Computed values

With r2SCAN+rVV10, we obtain for LiPbPuCl₆ [No. 163] a density-of-states mass of conduction electrons of 11 m₀, an effective density of states in the conduction band at room temperature of 9.3e+20 cm^-3, an energy separation to the next conduction band of the same spin of 0.00 eV, an energy of the opposite-spin conduction band minimum above the CBM of 1.54 eV, a hole DOS mass m_dh of 25 m₀ and an effective valence band density of states (300 K) of 3.2e+21 cm^-3. With HSE, we obtain for TlBiCoCl₆ [No. 149] a computed direct band gap of 3.88 eV and a computed E_g^SOC of 3.46 eV. With GGA-PBEsol, we obtain for Cu₂HgBrCl₂I [No. 1] a lowest q = 0 optical phonon frequency ν_opt (minus sign if imaginary) of 29.07 cm⁻¹. Calculations on melt-quenched amorphous Se-As-S-Ge (20 at.% As, 12.6 at.% S and 10 at.% Ge, balance Se) with a learned potential yield a mass per unit volume of 3.848 g cm⁻³, a number density n of 32.356 atoms/nm³ and an average coordination of 2.404. Calculations on a vacant oxygen site in double perovskite Sr₂YSbO₆ (4e (0.19, 0.02, 0.27)) with r2SCAN with HSE06 band edges (remark: further charges may be stable) yield a 0–0 transition energy for electron capture starting from charge state +1 of 2.94 eV, a d_FC (electron capture, initial charge state +1) of 1.32 eV, a ⟨ħω⟩ (e⁻ capture, initial q = +1) of 54 meV, a lower bound on the Huang–Rhys factor S for electron capture in charge state +1 of 24.3, a classical barrier for electron capture by multiphonon emission at a center of charge +1 of 0.50 eV and a peak emission energy E_em for electron capture at charge +1 (if radiative) of 1.62 eV. With r²SCAN, we obtain for Sr₅Zn₃ [No. 123] a ħω_p of 3.8 eV, a root mean square electron velocity on the Fermi surface of 0.52 ×10⁶ m/s, a D(E_F) including both spins of 0.71 per eV per atom, a λ_ep of 0.29, a λ_tr of 0.34 and a phonon energy at 50% of the integrated transport EPC strength λ_tr of 9.5 meV. Calculations on Am₂TiO₄ [No. 139] with r2SCAN+U yield an Am 6d contribution to N(E_F) in states per eV per Am atom of 0.013, an Am 5f contribution to N(E_F) in states per eV per Am atom of 0.69, a Ti 3d contribution to N(E_F) in states per eV per Ti atom of 0.072 and an O 2p contribution to N(E_F) in states per eV per O atom of 0.028. With r2SCAN+rVV10, we obtain for SnTe [No. 62] a unit cell dimension a of 12.24 angstrom, a unit cell dimension b of 4.420 angstrom, a c of 4.772 angstrom, a theoretical density of 6.338 g cm⁻³, an avg. NN distance r_NN of 2.947 angstrom and a minimum distance from Sn to its nearest neighbors of 2.947 angstrom. When SnTe (Fm-3m) is measured, the density is 6.48 g/cm³. Calculations on Cu(O₂)(SeO₃) [No. 19] with r²SCAN yield a modulus of rigidity of 8.3 GPa, a Young's modulus E of 21.1 GPa, a Poisson's ratio (μ) of 0.28, a theoretical density of 3.63 g cm⁻³, a bulk modulus under hydrostatic loading of 14.9 GPa and a universal anisotropy of 4.5. Calculations on MgHf4Zn [P4/mmm] with r²SCAN yield a modulus of rigidity of 44.2 GPa, a Young's modulus E of 114 GPa, a Poisson's ratio (μ) of 0.29, a theoretical density of 10.6 g cm⁻³, a bulk modulus under hydrostatic loading of 87.5 GPa and a universal anisotropy of 6.6. Calculations on Pd8Al2B [C2/m] with r²SCAN yield an unscreened Drude plasma energy of 4.62 eV, a smallest eigenvalue of the unscreened plasma frequency tensor of 4.41 eV, a −ε_1/ε_2 at 633 nm of 0.28, a solar absorptivity of the opaque material of 36 %, a T_vis of a 10 nm film of 26 % and a hyperbolic bandwidth of 0.00 eV. Calculations on Ru₂RhAl₃ [No. 65] with GGA-PBEsol (remark: without LO-TO splitting) yield an ω_max(Γ) of 350 cm⁻¹. With r²SCAN, we obtain for CdAl₃(BO₃)₄ [No. 155] an O 2p electron count per atom (filled states) of 5.0 and an occupied O 2p band center relative to the Fermi level of -3.02 eV. Calculations on interstitial phosphorus in Ga₄As₃P [No. 215] (growth conditions giving the lowest defect formation energy) with r2SCAN with HSE06 band edges yield a charge-state +2 formation energy (E_F at the VB maximum) of 3.38 eV, a charge-state +1 formation energy (E_F at the VB maximum) of 2.88 eV, a charge-state 0 formation energy (E_F at the VB maximum) of 3.44 eV and a charge-state -1 formation energy (E_F at the VB maximum) of 4.28 eV. Calculations on La₃Si₆N₁₁ [No. 100] with r2SCAN with the gap of HSE06, with independent particles yield a max. principal RI (λ = 633 nm) of 2.25. Calculations on a substitutional arsenic impurity at the sulfur site (next to 2 Cu and 2 Fe) in CuFe₂S₃ [No. 62] (1 of 12 replaced) with GGA-PBEsol (remark: doubtful: the run may have ended in a false, metastable or unconverged electronic or spin state) yield a unit cell dimension a of 5.875 angstrom, a unit cell dimension b of 9.690 angstrom, a c of 6.212 angstrom, a mean distance between the dopant and its 4 nearest neighbours of 2.342 angstrom and a relative change in volume per atom of 0.681 %.